* Sc<sub>3</sub>Pd<sub>2</sub>Ge<sub>4</sub> (C2/m): DFT-r2SCAN interband imaginary permittivity ε″ at 3 eV 14, interband imaginary permittivity ε″ at 5 eV 10
* Rh<sub>2</sub>PdCu<sub>9</sub> (P4/mmm): DFT-r2SCAN interband imaginary permittivity ε″ at 3 eV 12, interband imaginary permittivity ε″ at 5 eV 5.9
* Ti<sub>2</sub>AsTe<sub>6</sub> (C2/m): r2SCAN+rVV10 interband imaginary permittivity ε″ at 3 eV 16, interband imaginary permittivity ε″ at 5 eV 5.0
* SrAt<sub>3</sub> (P2<sub>1</sub>/m): r2SCAN+rVV10 interband imaginary permittivity ε″ at 3 eV 0.12, interband imaginary permittivity ε″ at 5 eV 3.6